At the r²SCAN level, the Ti-Mo-Pd compound Ti6MoPd (I4/mmm, no. 139) shows a bare intraband plasma frequency ħω_p of 2.91 eV, a lowest bare plasma energy over all polarisations of 2.24 eV, a lowest-energy plasmon of 9.59 eV, a solar-weighted absorptance of an optically thick sample of 39 %, a T_vis of a 10 nm film of 18 % and an energy width ΔE of the hyperbolic window of 0.00 eV. According to r²SCAN, the Nd-Zn compound NdZn5 (P6/mmm, no. 191) has a bare intraband plasma frequency ħω_p of 4.60 eV, a lowest bare plasma energy over all polarisations of 4.30 eV, a lowest-energy plasmon of 12.74 eV, a solar-weighted absorptance of an optically thick sample of 41 %, a T_vis of a 10 nm film of 18 % and an energy width ΔE of the hyperbolic window of 0.00 eV. According to r²SCAN, LaCu3Ge (lanthanum copper germanide) (Cmcm, no. 63) has a bare intraband plasma frequency ħω_p of 3.61 eV, a lowest bare plasma energy over all polarisations of 3.29 eV, a lowest-energy plasmon of 13.72 eV, a plasmonic figure of merit −ε′/ε″ at 633 nm of 0.63, a solar-weighted absorptance of an optically thick sample of 40 % and a T_vis of a 10 nm film of 38 %. According to r²SCAN, L12 uranium trialuminide has a bare intraband plasma frequency ħω_p of 4.92 eV, a lowest-energy plasmon of 15.42 eV, a plasmonic figure of merit −ε′/ε″ at 633 nm of 0.06, a solar-weighted absorptance of an optically thick sample of 41 %, a T_vis of a 10 nm film of 23 % and an average imaginary part of the interband relative permittivity (800–2500 nm) of 31. According to r²SCAN, Ti3TcZn2 (P4/mmm) has a bare intraband plasma frequency ħω_p of 2.88 eV, a lowest-energy plasmon of 15.38 eV, a solar-weighted absorptance of an optically thick sample of 46 %, a T_vis of a 10 nm film of 17 % and an average imaginary part of the interband relative permittivity (800–2500 nm) of 27. According to r²SCAN, the V-Ru-Ga compound VRu6Ga5 (Immm, no. 71) has a bare intraband plasma frequency ħω_p of 3.98 eV, a lowest bare plasma energy over all polarisations of 3.14 eV, a lowest-energy plasmon of 19.69 eV, a solar-weighted absorptance of an optically thick sample of 43 %, a T_vis of a 10 nm film of 21 % and an energy width ΔE of the hyperbolic window of 0.00 eV. At the r²SCAN level, RhCuSi (rhodium copper silicide) (P4/nmm, no. 129) shows a bare intraband plasma frequency ħω_p of 3.99 eV, a lowest bare plasma energy over all polarisations of 3.45 eV, a lowest-energy plasmon of 19.39 eV, a solar-weighted absorptance of an optically thick sample of 48 %, a T_vis of a 10 nm film of 18 % and an energy width ΔE of the hyperbolic window of 0.00 eV. According to r²SCAN, La2Cu3GaGe4 (lanthanum copper gallium germanide) (P-4m2, no. 115) has a bare intraband plasma frequency ħω_p of 3.19 eV, a lowest bare plasma energy over all polarisations of 1.65 eV, a lowest-energy plasmon of 14.49 eV, a solar-weighted absorptance of an optically thick sample of 41 %, a T_vis of a 10 nm film of 20 % and an energy width ΔE of the hyperbolic window of 0.00 eV. At the r²SCAN level, the Ca-Pt-Al compound Ca2Pt9Al16 (Immm, no. 71) shows a bare intraband plasma frequency ħω_p of 4.23 eV, a lowest bare plasma energy over all polarisations of 2.39 eV, a lowest-energy plasmon of 17.31 eV, a plasmonic figure of merit −ε′/ε″ at 633 nm of 0.56, a solar-weighted absorptance of an optically thick sample of 39 % and a T_vis of a 10 nm film of 38 %. At the r²SCAN level, the Ni-Cu-Zn compound Ni2CuZn6 (P-3m1, no. 164) shows a bare intraband plasma frequency ħω_p of 7.44 eV, a lowest bare plasma energy over all polarisations of 7.25 eV, a lowest-energy plasmon of 13.22 eV, a plasmonic figure of merit −ε′/ε″ at 633 nm of 0.33, a solar-weighted absorptance of an optically thick sample of 31 % and a T_vis of a 10 nm film of 36 %. According to r²SCAN, Ca2PaIr2 (C2/c) has a bare intraband plasma frequency ħω_p of 1.99 eV, a lowest bare plasma energy over all polarisations of 1.64 eV, a lowest-energy plasmon of 13.32 eV, a solar-weighted absorptance of an optically thick sample of 50 %, a T_vis of a 10 nm film of 27 % and an energy width ΔE of the hyperbolic window of 0.00 eV. At the r²SCAN level, the Sr-Pt-Ag-Ga compound Sr2Pt3AgGa4 (P-4m2, no. 115) shows a bare intraband plasma frequency ħω_p of 4.46 eV, a lowest bare plasma energy over all polarisations of 3.29 eV, a lowest-energy plasmon of 12.28 eV, a plasmonic figure of merit −ε′/ε″ at 633 nm of 0.70, a solar-weighted absorptance of an optically thick sample of 32 % and a T_vis of a 10 nm film of 32 %.